{"formula": "orthorhombic Gd2VAsO8", "sg": "Pmma", "case": "2/2 SL", "xc": "DFT-PBEsol", "average bond length from As to its 4 closest atoms [angstrom]": 1.697}
{"formula": "monoclinic Zn3Ga3Sb2AsS3", "sg": "Cm", "xc": "DFT-r2SCAN", "average bond length from As to its 4 closest atoms [angstrom]": 2.420, "average bond length from Sb to its 4 closest atoms [angstrom]": 2.573}